When Mg2Pb (Pnma) is calculated with r2SCAN, the unscreened plasma energy of free electrons is 3.52 eV, the least unscreened plasma energy over polarisations is 3.06 eV, the lowest plasmon is 12.08 eV, the sunlight absorbed by an opaque piece is 40 %, the daylight through a 10 nm film is 9 % and the width of hyperbolic range is 0.00 eV. When Cu3La (Pnma) is calculated with r2SCAN, the unscreened plasma energy of free electrons is 2.47 eV, the least unscreened plasma energy over polarisations is 2.35 eV, the plasmonic quality −ε1/ε2 at 633 nm is 0.33, the sunlight absorbed by an opaque piece is 39 %, the daylight through a 10 nm film is 27 % and the mean interband ε2 from 800 to 2500 nm is 46. We ran r2SCAN on NiY2La (P4/mmm) and found that its unscreened plasma energy of free electrons is 4.15 eV, its least unscreened plasma energy over polarisations is 3.30 eV, its lowest plasmon is 11.50 eV, its plasmonic quality −ε1/ε2 at 633 nm is 0.46, its sunlight absorbed by an opaque piece is 38 % and its daylight through a 10 nm film is 27 %. When SnNi9Ge2 (P4/mmm) is calculated with r2SCAN, the unscreened plasma energy of free electrons is 1.92 eV, the least unscreened plasma energy over polarisations is 1.78 eV, the lowest plasmon is 17.63 eV, the plasmonic quality −ε1/ε2 at 633 nm is 0.66, the sunlight absorbed by an opaque piece is 33 % and the daylight through a 10 nm film is 22 %. When Sn3Sc7C2 (Cmmm) is calculated with r2SCAN, the unscreened plasma energy of free electrons is 2.21 eV, the lowest plasmon is 14.57 eV, the sunlight absorbed by an opaque piece is 53 %, the daylight through a 10 nm film is 25 %, the width of hyperbolic range is 0.00 eV and the mean interband ε2 from 800 to 2500 nm is 15. When SnGaGe2 (I-42d) is calculated with r2SCAN, the unscreened plasma energy of free electrons is 5.09 eV, the lowest plasmon is 14.42 eV, the sunlight absorbed by an opaque piece is 53 %, the daylight through a 10 nm film is 52 %, the width of hyperbolic range is 0.00 eV and the mean interband ε2 from 800 to 2500 nm is 5.9. When Tc8N (P-3m1) is calculated with r2SCAN, the unscreened plasma energy of free electrons is 5.30 eV, the least unscreened plasma energy over polarisations is 4.90 eV, the lowest plasmon is 11.30 eV, the sunlight absorbed by an opaque piece is 34 %, the daylight through a 10 nm film is 11 % and the width of hyperbolic range is 0.00 eV. When Sc6GeTe2Se3 (C2/m) is calculated with r2SCAN, the unscreened plasma energy of free electrons is 3.10 eV, the least unscreened plasma energy over polarisations is 2.91 eV, the lowest plasmon is 17.50 eV, the sunlight absorbed by an opaque piece is 58 %, the daylight through a 10 nm film is 49 % and the width of hyperbolic range is 0.00 eV.